Computed values

Ga2SrO4 [P21, No. 4] by r2SCAN+D3(BJ) => lowest optical phonon at the zone centre (negative if imaginary) 68.20 cm⁻¹, mean electronic relative permittivity 3.181, long-wavelength refractive index (mean over directions) 1.783
Y8CTe4S3 [R-3m, No. 166] by r2SCAN => field gradient Vzz (C) -0.02 ×10²¹ V/m², field gradient Vzz (S) -1.14 ×10²¹ V/m², field gradient's asymmetry (S) 0.59, quadrupole coupling size (S) 1.91 MHz, highest NQR line (S) 1.01 MHz
ZrHfO4 [Pc, No. 7], Ta–Y complex (TaHf–YZr), an ordered alloy by r2SCAN (remark: some electrons of Ta_Hf–Y_Zr(-4) may be the host's own; some electrons of Ta_Hf(-3) may be the host's own) => binding energy (positive if they attract) (Ta_Hf(-3) + Y_Zr(-1) → Ta_Hf–Y_Zr(-4)) -0.27 eV
Zn15Cu2Ba2 [R-3m, No. 166] by r2SCAN => unscreened plasma energy of free electrons 4.16 eV, least unscreened plasma energy over polarisations 3.81 eV, lowest plasmon 11.38 eV, plasmonic quality −ε1/ε2 at 633 nm 0.49, sunlight absorbed by an opaque piece 27 %, daylight through a 10 nm film 17 %
GaCo2Nb2Sb [I-42d, No. 122], at 300 K by r2SCAN => median free path (heat carriers) 54 nm, median speed (heat carriers) 3.1 km/s, median lifetime (heat carriers) 16 ps
monoclinic HfO2, C–C complex (CO–CO) by HSE06 (remark: C_O–C_O(+8) may not be converged; C_O–C_O(+6) may not be converged; the host may rearrange around C_O–C_O(+8); a level of C_O–C_O may be missing) => transition level above valence band (+8/+6) 0.35 eV, transition level below conduction band (+8/+6) 5.34 eV
Sc4Sb2AsS [P2/m, No. 10], 121Sb Mössbauer spectrum by r2SCAN => mean isomer shift against InSb 1.36 mm/s
KLiCdO2 [C2/m] by r2SCAN => bulk modulus 55 GPa
VInF4 [C2/c, No. 15] by r2SCAN+U => mean Bader charge (In) 0.93 e, mean Bader charge (V) 2.14 e, mean Bader charge (F) -0.77 e
WMoS3Te, sheet by WC (remark: doubtful) => electron affinity 4.6 eV
SnGaIn2Ag [P4/nmm, No. 129] by r2SCAN => formation energy 0.1 eV/atom
Ga5NiLu [P4/mmm, No. 123], +4.5% biaxial strain in the (001) plane, other dimensions held by PBEsol => computed band gap 0.0 eV
double perovskite TiCa2SiO6, holes by r2SCAN + SOC => Seebeck coefficient at 300 K (doping 1e+18 per cm³) 694 μV/K, Seebeck coefficient at 300 K (doping 1e+19 per cm³) 496 μV/K, Seebeck coefficient at 300 K (doping 1e+20 per cm³) 302 μV/K, Seebeck coefficient at 300 K (doping 1e+21 per cm³) 134 μV/K
Ba2MnScSe5 [Cmc21] by HSE06 => computed gap of one spin 2.50 eV
chalcopyrite GaAgS2, N substitutional on S (NS) by r2SCAN with HSE06 band edges => emission width at 300 K (electron capture at charge 0) 0.25 eV
Ga2Nb3 [P4/mbm, No. 127] by r2SCAN => unscreened plasma energy of free electrons 3.71 eV, least unscreened plasma energy over polarisations 3.13 eV, lowest plasmon 19.20 eV, sunlight absorbed by an opaque piece 45 %, daylight through a 10 nm film 23 %, width of hyperbolic range 0.00 eV
Ta4Se3S5 [Cm, No. 8] by r2SCAN+D3(BJ) => bulk modulus 46 GPa
Li2TeO4 [P4122, No. 91] by r2SCAN => field gradient Vzz (Te) -11.0 ×10²¹ V/m², field gradient's asymmetry (Te) 0.81
WYB3 [P21/m, No. 11] by r2SCAN => elastic constant (C46) 5.9 GPa
Ti3ZrPb4O12 (100) [I4mm, No. 107], top layer half a plane of Pb4O4, then ZrTi3O8, from the bulk band edges by HSE06 => surface ionization energy 5.7 eV
NaCl-type YP by r2SCAN => rms displacement along one axis at 298 K (Y) 0.071 Å, rms displacement along one axis at 298 K (P) 0.072 Å
MoRbF4 [P21/c, No. 14] by r2SCAN+U => electrons per atom (filled shells, Rb 4p) 6.0, band centre from the valence band top (filled shells, Rb 4p) -9.35 eV, electrons per atom (filled shells, Mo 4d) 3.8, band centre from the valence band top (filled shells, Mo 4d) -2.48 eV, electrons per atom (filled shells, F 2p) 5.7, band centre from the valence band top (filled shells, F 2p) -4.23 eV
rhombohedral ZnGeO3(0001)/cubic GeTe(111) by r2SCAN+rVV10 => work of separation 0.587 J/m², shortest distance across 2.04 Å, interface dipole -0.618 eV
CuLa2Ca [P4/mmm, No. 123] by PBEsol => resistivity times mean free path, ρλ (in the basal plane) 15.38 10⁻¹⁶ Ω m², resistivity times mean free path, ρλ (along c) 25.64 10⁻¹⁶ Ω m², Poisson's ratio (Hill average) 0.295, longitudinal speed of sound in a polycrystal 3.146 km/s, transverse speed of sound in a polycrystal 1.698 km/s, elastic Debye temperature 179.7 K